Computed values

double perovskite La2MgGeO6 was studied in HSE06 hybrid DFT, where its calculated band gap equals 6.0 eV.
Rb2NaScBi2 in Ibam was studied in r2SCAN+rVV10, where its Rb-site V_zz equals -0.91 ×10²¹ V/m², its η of the EFG at Rb equals 0.81, its magnitude of e²qQ/h at the Rb site equals 2.95 MHz, its highest-frequency Rb NQR line equals 1.63 MHz, its Na-site V_zz equals -0.76 ×10²¹ V/m² and its η of the EFG at Na equals 0.86.
GdGaAl3 in Fmm2 was studied in PBEsol+SOC, where its total magnetic moment per atom equals 1.4 μB/atom.
CuScHfS4 in Imma was studied in HSE06 + spin-orbit coupling, where its S (undoped, τ ∝ 1/DOS, 600 K) equals -678 μV/K and its S (undoped, τ ∝ 1/DOS, 900 K) equals -467 μV/K.
Within r2SCAN+U, Ag2CrH2F8 in C2/m is found to have a μ_0M of 0.16 T and a spin polarization at E_F of 100 %.
BaCu2Ga3 in Cmcm was studied in r2SCAN meta-GGA, where its ε_2 at 3 eV excluding the intraband (Drude) term equals 17 and its ε_2 at 5 eV excluding the intraband (Drude) term equals 6.5.
Interstitial H in Ca2Pb in Pnma (in the growth that favours it most) was studied in r2SCAN with HSE06 band edges, where its formation energy with the Fermi level at midgap equals 0.45 eV.
BaMg5Si3 in Cmcm (at 300 K) was studied in r2SCAN meta-GGA, where its lattice thermal conductivity (k_L) equals 1.7 W/m·K, its isotopically pure κ_ph equals 1.7 W/m·K, its lattice contribution to the thermal conductivity with 100 nm grains equals 1.5 W/m·K, its lattice component of thermal diffusivity equals 1.1 mm²/s, its volumetric heat capacity at constant volume equals 1.63 MJ/(m³ K) and its heat-capacity-weighted relative anharmonic linewidth (% of phonon frequency) equals 3.2.
Within HSE06 hybrid DFT, a neutral Ta vacancy in TaRu2Pt in P4/mmm (32-atom cell) is found to have an electronic DOS in a window of about ±0.4 eV centered on the Fermi energy of 0.654 states/eV per atom.
Within r2SCAN + spin-orbit coupling, electrons in AuAsTe in Pca21 (remark: The undoped crystal's own electrons and holes change the coefficient by 10 μV/K or more up to 10¹⁸ per cm³ at 600 K and up to 10¹⁹ at 900 K, and the second set's often at heavier doping and lower temperature too. Those values hang on the gap, and on giving electrons and holes the same relaxation time. r2SCAN usually makes a gap too narrow. HSE06 gives these bands a gap of 0.72 eV) is found to have a Seebeck coefficient α for a doping density of 1e+18/cm³ at 300 K of -426 μV/K, a Seebeck coefficient α for a doping density of 1e+19/cm³ at 300 K of -234 μV/K, a Seebeck coefficient α for a doping density of 1e+20/cm³ at 300 K of -82 μV/K and a Seebeck coefficient α for a doping density of 1e+21/cm³ at 300 K of -50 μV/K.
CaAl2SiO6 in Cc was studied in r2SCAN meta-GGA (remark: signs depend on the cell's orientation), where its piezoelectric stress coefficient e11 equals -0.36 C/m2, its piezoelectric stress coefficient e12 equals -0.44 C/m2, its piezoelectric stress coefficient e13 equals -0.08 C/m2, its piezoelectric stress coefficient e15 equals 0.13 C/m2, its piezoelectric stress coefficient e24 equals 0.06 C/m2 and its piezoelectric stress coefficient e26 equals -0.07 C/m2.
Sr(SCN)2 in C2/c was studied in r2SCAN meta-GGA, where its formation energy equals -0.6 eV/atom.
Rb3Co2F9 in C2 was studied in r2SCAN+U, where its per-atom electron population of the occupied Rb(4p) states equals 6.0, its centroid of the occupied Rb 4p PDOS (E_VBM = 0) equals -7.05 eV, its per-atom electron population of the occupied Co(3d) states equals 6.6, its centroid of the occupied Co 3d PDOS (E_VBM = 0) equals -4.20 eV, its per-atom electron population of the occupied F(2p) states equals 5.7 and its centroid of the occupied F 2p PDOS (E_VBM = 0) equals -1.89 eV.
Ni5PdPt6 in Cmmm was studied in r2SCAN meta-GGA, where its Bader partial charge averaged over Ni sites equals 0.45 e, its Bader partial charge averaged over Pd sites equals 0.03 e and its Bader partial charge averaged over Pt sites equals -0.38 e.
Within r2SCAN + spin-orbit coupling, MgHg2Se3 in Imm2 is found to have a valence-band split-off energy of 0.27 eV, a spin-splitting energy ΔE (VB) of 1 meV, a valence-band spin-splitting constant of 0.10 eV Å, a conduction band spin-splitting energy of 0.00 meV and a conduction-band spin-splitting constant α of 0.16 eV Å.
Ra3MnN3 in P63/m was studied in r2SCAN+rVV10, where its Bader partial charge averaged over Ra sites equals 1.23 e, its Bader partial charge averaged over Mn sites equals 0.96 e and its Bader partial charge averaged over N sites equals -1.52 e.